First-principles data

r2SCAN+U+rVV10 shifted to the HSE06 gap gives CrCsI6V (P312) a n_⊥c (λ = 589 nm) of 1.90 and a n_c(589 nm) of 2.08.

r2SCAN predicts that As3Ca2CuZn2 (P6_3/mmc) (at 300 K) has a frequency ω at which the normalized cumulative κ_L reaches 50% of 54 cm^-1 and a frequency ω at which the normalized cumulative κ_L reaches 90% of 115 cm^-1.

r2SCAN gives Ca6O14Tc3 (P3) a ΔH_f of -2.48 eV atom⁻¹.

r2SCAN gives Ba2Ga6PtRu (R-3m) an elastic stiffness C11 of 126 GPa, an elastic stiffness C12 of 53.0 GPa, an elastic stiffness C13 of 55.6 GPa, an elastic stiffness C33 of 126 GPa, an elastic stiffness C44 of 52.5 GPa and an elastic stiffness C14 of -20.7 GPa.

r2SCAN predicts that FeLaN3 (C2/m) has a m_e* of 2.80 m₀.

r2SCAN+U gives tantalite (FeO6Ta2) a ΔH_f of -2.86 eV atom⁻¹.

PBEsol gives Pb4Se3Te2Zn (Cm) a volume per atom of 29.1 Å³ per atom.

r2SCAN predicts that La2Zn5Al3 (Ibam) has an optical reflectivity R at 450 nm of 57 %, an optical reflectivity R at 550 nm of 55 %, an optical reflectivity R at 633 nm of 55 % and an optical reflectivity R at 650 nm of 55 %.

PBEsol gives Cu2O4Sr (I4_1/a) a lowest q = 0 optical phonon frequency ν_opt (minus sign if imaginary) of 136.8 cm^-1.

r2SCAN with spin–orbit coupling predicts that CrIn5Sr (P4/mmm) has a MAE per unit volume of 0.38 MJ/m³, a magnetocrystalline anisotropy (MCA) of 0.43 meV per magnetic atom, an anisotropy field of 4.1 T, a hardness parameter κ of 2.94, a theoretical (BH)_max of 11 kJ/m³ and a spin-only magnetisation of 0.24 T.

r2SCAN gives KYb2F7 (Cmmm) an effective DOS N_v (T = 300 K) of 5e+20 cm⁻³, a separation of the two highest valence bands in the VBM spin channel of 0.00 eV and an energy separation between the spin-up and spin-down valence-band maxima of 1.01 eV.

r2SCAN with HSE06 band edges gives the V(N) defect in GeMgN2 (Cm) (site 2a at 0.44 0 0.8) (remark: further charges may be stable) a 0–0 transition energy for hole capture starting from charge state 0 of 2.54 eV, an E_rel (h⁺ capture at q = 0) of 0.59 eV, a ⟨ħω⟩ (h⁺ capture, initial q = 0) of 60 meV, a lower bound to the Huang-Rhys S factor for hole capture at a centre in charge state 0 of 9.9, a classical hole capture barrier from the configuration coordinate diagram (initial charge 0) of 1.60 eV and an emission peak energy for radiative hole capture in charge state 0 of 1.95 eV.

r2SCAN+rVV10 gives Mg4O5Sn (I4/m) a ρ of 3.75 g/cc, an energy relative to the most stable decomposition products of 138 meV atom⁻¹ and a cohesive energy E_c of 5.07 eV atom⁻¹.

r2SCAN+rVV10 predicts that O4PSb (Pnma) has an energy separation between the two highest valence bands of 0.00 eV.

r2SCAN+rVV10 gives AsGa3S3 (Cm) a ρ of 4.08 g/cc, an energy relative to the most stable decomposition products of 25 meV atom⁻¹ and a cohesive energy E_c of 3.74 eV atom⁻¹.

r2SCAN+rVV10 gives GeSe4Sr2 (P2_1/m) a m_e* of 0.71 m₀.